Computed values

According to r2SCAN+rVV10, monoclinic As₄Hg₃O₈ (space group No. 13) has a unit cell volume of 556.8 Å³ and a number of formula units Z of 2.
At the PET-OMat-S (machine-learned potential) level, Heusler InMgNi₂ shows a unit cell volume of 235.4 Å³, a number of atoms in the cell of 16 and a volume per atom of 14.71 Å³.
At the r²SCAN level, Mg4GaSn (space group P4/mmm) shows a unit cell volume (Z = 1) of 144.5 Å³.
At the MACE-MPA-0 (machine-learned potential) level, MgAl2O4 (space group Cmcm) shows a unit cell volume (28 atoms) of 247.0 Å³ and a volume per atom of 8.822 Å³.
According to PBEsol, tetragonal Al₃Co₂Ni (space group No. 123) has a unit cell volume (Z = 1) of 68.54 Å³ and a volume per atom of 11.42 Å³.
According to PBEsol, monoclinic zinc metasilicate (space group No. 12) has a unit cell volume (Z = 4) of 190.0 Å³.
At the PBE+U level, monoclinic AlLiO₆V₄ (space group No. 12) shows a unit cell volume (Z = 2) of 234.7 Å³.
At the r2SCAN+rVV10 level, K2Cd6Sn3 (space group P-62m) shows a unit cell volume (Z = 1) of 309.9 Å³.